HSE06 predicts that Cd3ZnO4 (space group Pmn2_1) has a total spin moment of 0.00 μB per formula unit.
r²SCAN gives PbTiS3 (space group Pnma) a net moment of 0.00 μB/formula unit.
r²SCAN+rVV10 gives Pb4Se3S (space group P4/mmm) a total spin moment of 0.00 μB per formula unit.
r²SCAN gives Ti4AlSi7 (space group I-4m2) a magnetic moment of 0.00 μB per formula unit.
r²SCAN gives Ba4VMo2O12 (space group C2/m) (remark: another spin order may be lower) a total magnetic moment of 0.99 μB per formula unit.
r²SCAN+rVV10 predicts that ZrPdBi (space group F-43m) has a total magnetic moment of 0.00 μB per formula unit.
r²SCAN gives MnPdSb6 (space group C2/m) a net magnetic moment of 0.00 μB/formula unit.
PBE gives NaAlS2 (space group Pna2_1) a total spin moment of 0.00 μB/formula unit.